Within r2SCAN+rVV10, a-S-As-Ge (19 at.% As and 9 at.% Ge, balance S) (remark: a learned potential made the glass) is found to have a high-frequency dielectric constant of 5.17 and a static relative permittivity of 6.83. Within r2SCAN, CaTiTeO6 in P312 is found to have a phonon free energy at 50 K of 73 meV per atom, a phonon free energy at 100 K of 71 meV per atom, a phonon free energy at 200 K of 64 meV per atom, a phonon free energy at 298 K of 49 meV per atom, a phonon free energy at 600 K of -30 meV per atom and a phonon free energy at 1000 K of -190 meV per atom. Within HSE06, Al migration by the interstitial mechanism in GaAs (zinc-blende, charge +1) is found to have a migration energy for three-dimensional diffusion of 1.45 eV. Within r2SCAN+rVV10, PaSc₃Rb₃S₈ in R3̄m, rhombohedral is found to have a valence band effective density of states N_v at 300 K of 4.9e+20 cm⁻³, a spacing between the uppermost valence band and the next one of like spin of 2.21 eV and an E_VBM − E_VBM(opposite spin) of 2.14 eV.